Formula & Space group & Case & Method & Paramagnetic bandgap E$_g$ calculated with DMFT [eV] & Maximum single-axis long-lived local moment of the paramagnetic phase from DMFT [Bohr magnetons] & Largest equal-time local moment along one axis in DMFT [Bohr magnetons] \\
\hline
Mn2V3O8 & P63 & double counting: following, bands: pbesol, kelvin: 600 & PBEsol+DMFT at 600 K, paramagnetic & 0.0 & 4.79 & 4.81 \\
Ni3AlO6 & R3 & double counting: following, bands: pbesol, kelvin: 600 & PBEsol+DMFT at 600 K, paramagnetic & 0.0 & 1.65 & 1.77 \\